First-principles data

When SrLa2MoO7 (P21/c) is calculated with G0W0 with the Bethe-Salpeter equation (from r2SCAN), the theoretical optical gap by G0W0 and the Bethe-Salpeter equation is 3.34 eV, the energy of the lowest direct exciton by G0W0 and the Bethe-Salpeter equation is 3.36 eV and the theoretical binding energy of the exciton that the optical gap counts is 1.00 eV.